With DD-r²SCANH, we obtain for LiClF2 [I-42d] a calculated electronic band gap of 7.67 eV.
Calculations on gallium bromide (GaBr3) [R-3c] with HSE06@PBE yield a calculated electronic band gap of 1.59 eV.
Calculations on Al2PSb [P3m1] (at 1 GPa) with r²SCAN+D4 yield a calculated electronic band gap of 0.77 eV.
With HSE06 hybrid DFT, we obtain for Tl2Cd2ICl5 [Imm2] a calculated electronic band gap of 2.69 eV.
As measured, CuScO2 (phase not stated) has an optical gap of 3.3 eV. With LDA (VWN), we obtain for 2H-copper scandium oxide [P63/mmc] a calculated electronic band gap of 2.34 eV.
Calculations on CaF2-type cobalt disilicide (uniaxial [110] strain of -1%) with r2SCAN meta-GGA yield a calculated electronic band gap of 0.00 eV.
Measurements on Si0.5Ge0.5 (alloy, amorphous) find an optical gap of 1.45 eV (film, hydrogenated a-Si,Ge:H, about 50 at.% Ge, glow discharge, Tauc plot). With SCAN, we obtain for SiGe [P-3m1] (+1% equibiaxial strain in (0001)) a calculated electronic band gap of 0.21 eV.
Calculations on NaPdH [P4/mmm] with r2SCAN meta-GGA yield a calculated electronic band gap of 0.00 eV.
With HSE06 hybrid DFT, we obtain for silver tantalate (AgTaO3) [R-3c] a calculated electronic band gap of 3.44 eV.
Calculations on xenotime-type lutetium orthoarsenate with HSE06 hybrid DFT yield a calculated electronic band gap of 6.03 eV.
Calculations on PdGeSe [Pmn21] with r²SCAN+rVV10 yield a calculated electronic band gap of 0.00 eV.
Calculations on Y3In2N5 [R-3m] with GGA-PBE yield a calculated electronic band gap of 1.49 eV.